Calculations on potassium pentafluoroaluminate in P4/mmm with r²SCAN yield a net moment m per formula unit of 0.00 μB.
Calculations on Zn2MnTe3 in Cmc2_1 with r²SCAN yield a net moment m per formula unit of 0.00 μB.